monoclinic Ca5FeO6 (C2/m) by r2SCAN+U => net magnetic moment 0.00 μB per formula unit
triclinic GeSiTe3 (P-1) by r2SCAN+D4 => magnetic moment 0.00 μB/formula unit